First-principles data

Compound, Symmetry, Functional, Remark, Result
BiVAl2O6, R3, DFT (PBE), another spin order may be lower, magnetic moment per formula unit 2.0 μB
ScTeBr, Pmmn, DFT (r2SCAN), -, magnetic moment 0.00 μB/formula unit
Mg2Si5O12, Pmma, DFT (r2SCAN), -, total spin moment per formula unit 0.00 μB
Pd5As3, Imm2, r2SCAN+rVV10, -, total magnetization 0.00 μB per formula unit
TmCo2B2C, I4/mmm, MS-PBEl, another spin order may be lower, net magnetic moment 2.67 μB per formula unit
Gd12Co4GaAl, Immm, PBE+U, another spin order may be lower, total magnetization 87.75 μB per formula unit
Rb2KThF8, I-4m2, DFT (r2SCAN), -, total spin moment 1.00 μB per formula unit
CoNi6Pd, Fm-3m, DFT (r2SCAN), -, magnetic moment per formula unit 6.6 μB
Zr3Rh2IrBi3, Imm2, r2SCAN+rVV10, -, total magnetic moment 0.00 μB/formula unit
GdCo2B2, I4/mmm, DFT (r2SCAN), -, magnetic moment 7.08 μB per formula unit
Tl2Nb2O7, Ima2, SCAN, -, total spin moment 0.00 μB/formula unit
YMn3Zn9, C2/m, hybrid DFT (HSE06), not the ground state, magnetic moment 11.87 μB/formula unit
Ca2MnTaO6, P2_1/m, r2SCAN+U, -, net magnetic moment 0.00 μB per formula unit
Ag5In2Cl12, P-1, DFT (r2SCAN), the magnetic order is undecided, total magnetic moment per formula unit 0.00 μB
MgAl2Se4, I-4, DFT (r2SCAN), -, magnetic moment 0.00 μB per formula unit
MnHfSb2, P-3m1, DFT (PBEsol), -, total magnetic moment 3.21 μB per formula unit
InTaS4, P2_1, r2SCAN+rVV10, -, net magnetic moment 0.00 μB/formula unit
post-perovskite calcium iridate, -, DFT (r2SCAN), the magnetic order is undecided, total spin moment per formula unit 0.00 μB
Hg2As3I, C2/c, r2SCAN+D4, -, total magnetization 0.00 μB per formula unit
Na3AgIn2, Fd-3m, DFT (r2SCAN), -, net magnetic moment 0.00 μB per formula unit
rubidium cyanate, Ima2, DFT (r2SCAN), -, magnetic moment per formula unit 0.00 μB
chromatite (calcium chromate(VI)), -, hybrid DFT (HSE06), -, net moment 0.00 μB/formula unit
Ac2NiO4, I4/mmm, r2SCAN+U, -, net moment per formula unit 0.00 μB
CuZn14Hf13O42, P1, hybrid DFT (HSE06), the magnetic order is undecided, net moment per formula unit 1.00 μB
BaTh2S5, I4/mcm, DFT (r2SCAN), -, total spin moment 0.00 μB/formula unit
Ti2ZnN, Cmcm, r2SCAN+rVV10, -, total magnetic moment 0.00 μB per formula unit
Mn3Pd2Pt3, Cmmm, DFT (r2SCAN), -, net magnetic moment 4.10 μB per formula unit
Ce2PdZnO6, R-3, DFT (PBEsol), another spin order may be lower, net magnetic moment 2.0 μB per formula unit
Na4Np3ZrS8, R-3m, DFT (r2SCAN), -, magnetic moment 0.00 μB/formula unit
Sc2Mn3Ru, P6_3/mmc, DFT (PBEsol), the magnetic order is undecided, magnetic moment 0.81 μB per formula unit
AgTiNbO5, I4/mmm, DFT (r2SCAN), -, total magnetic moment 0.00 μB per formula unit
ScGaCO, R3m, HSE06+D3, -, net magnetic moment per f.u. 0.00 μ_B